Calculated properties

| Formula | Space group | Case | Functional | Result |
|---|---|---|---|---|
| (100) tetragonal GdCo2B2C surface | I4/mmm | film 3.5 angstroms in thickness | PBEsol+DMFT | Sommerfeld coefficient γ 16.650 mJ/(mol K²) |
| orthorhombic SrNi2Fe(PO4)3 | Imma | - | r²SCAN+U | S_vib at 50 K 15 J/(mol K); S_vib at 100 K 66 J/(mol K); S_vib at 200 K 194 J/(mol K); S_vib at 298 K 306 J/(mol K); S_vib at 600 K 564 J/(mol K); S_vib at 1000 K 787 J/(mol K) |
| SrIn2Ge | P4/mmm | - | DFT (r2SCAN) | convex hull distance ΔE_hull 190 meV atom⁻¹; cohesive energy Ec 2.92 eV/atom; Fermi-level density of states 0.45 per eV per atom; Sommerfeld parameter γ from the bare DOS at EF 4.24 mJ/(mol K²); mass density 6.21 g/cm^3 |
| Sr2InBi4 | P-4m2 | - | r²SCAN+rVV10 | convex hull distance ΔE_hull 67 meV atom⁻¹; cohesive energy Ec 2.96 eV/atom; Fermi-level density of states 0.62 per eV per atom; Sommerfeld parameter γ from the bare DOS at EF 10.22 mJ/(mol K²); mass density 7.69 g/cm^3; energy of formation including the spin-orbit interaction -0.601 eV/atom |
| rhombohedral Sr2Pd2Au15 | R-3m | - | DFT (r2SCAN) | convex hull distance ΔE_hull 23 meV atom⁻¹; cohesive energy Ec 3.64 eV/atom; Fermi-level density of states 0.30 per eV per atom; Sommerfeld parameter γ from the bare DOS at EF 13.3 mJ/(mol K²); mass density 14.9 g/cm^3; energy of formation including the spin-orbit interaction -0.326 eV/atom |
| laihunite (Fe3Si2O8) | - | - | r²SCAN, harmonic | ω_upper/ω_lower of the lowest phonon gap (r2SCAN, 1 if none) 1.33; zero-point energy EZP from r2SCAN phonons 80.1 meV atom⁻¹; entropy of lattice vibrations at 298 K at the r2SCAN level 209 J/(mol K) |
| Mg2ZnTe3 | Cc | - | r²SCAN+rVV10 | molar heat capacity at constant volume at 50 K 58.8 J/(mol K); molar heat capacity at constant volume at 100 K 101.4 J/(mol K); molar heat capacity at constant volume at 200 K 133.2 J/(mol K); molar heat capacity at constant volume at 298 K 141.6 J/(mol K); molar heat capacity at constant volume at 600 K 147.6 J/(mol K); molar heat capacity at constant volume at 1000 K 148.8 J/(mol K) |
| rhombohedral Sr3Ca3TiS8 | R-3m | - | r²SCAN+rVV10 | S_vib at 50 K 33 J/(mol K); S_vib at 100 K 129 J/(mol K); S_vib at 200 K 315 J/(mol K); S_vib at 298 K 447 J/(mol K); S_vib at 600 K 698 J/(mol K); S_vib at 1000 K 886 J/(mol K) |
| hexagonal Co4AgNi | P-6m2 | - | PBEsol+DMFT | Sommerfeld coefficient γ 82.98 mJ/(mol K²) |
| tetragonal CrPd2Cu | P4/mmm | - | DFT (r2SCAN) | convex hull distance ΔE_hull 0.0 meV atom⁻¹; cohesive energy Ec 4.04 eV/atom; Fermi-level density of states 0.60 per eV per atom; Sommerfeld parameter γ from the bare DOS at EF 5.64 mJ/(mol K²); mass density 9.74 g/cm^3 |
| cubic RhPdCuGe | F-43m | - | DFT (r2SCAN) | convex hull distance ΔE_hull 67 meV atom⁻¹; cohesive energy Ec 4.65 eV/atom; Fermi-level density of states 0.60 per eV per atom; Sommerfeld parameter γ from the bare DOS at EF 5.60 mJ/(mol K²); mass density 10.67 g/cm^3 |
| monoclinic Ag3TcBr6Cl2 | C2/m | - | r²SCAN+rVV10 | convex hull distance ΔE_hull 40 meV atom⁻¹; cohesive energy Ec 2.83 eV/atom; Fermi-level density of states 0.48 per eV per atom; Sommerfeld parameter γ from the bare DOS at EF 13.6 mJ/(mol K²); mass density 5.13 g/cm^3 |
| tetragonal LaMgMnGe2 | I-4m2 | - | DFT (r2SCAN) | convex hull distance ΔE_hull 18 meV atom⁻¹; cohesive energy Ec 3.96 eV/atom; Fermi-level density of states 0.29 per eV per atom; Sommerfeld parameter γ from the bare DOS at EF 3.40 mJ/(mol K²); mass density 5.77 g/cm^3 |
| monoclinic K3Ce2MgS6 | C2/m | - | r²SCAN+rVV10 | convex hull distance ΔE_hull 13 meV atom⁻¹; cohesive energy Ec 4.55 eV/atom; Fermi-level density of states 0.89 per eV per atom; Sommerfeld parameter γ from the bare DOS at EF 25.2 mJ/(mol K²); mass density 3.30 g/cm^3 |
| monoclinic Zn2TiON2 | P21 | - | r²SCAN, harmonic, at constant volume | harmonic heat capacity CV at 298 K (r2SCAN) 112.8 J/(mol K) |
| tetragonal Pd2Pt6Al | P42/mnm | - | DFT (r2SCAN) | convex hull distance ΔE_hull 2 meV atom⁻¹; cohesive energy Ec 5.45 eV/atom; Fermi-level density of states 0.99 per eV per atom; Sommerfeld parameter γ from the bare DOS at EF 20.97 mJ/(mol K²); mass density 17.45 g/cm^3; energy of formation including the spin-orbit interaction -0.338 eV/atom |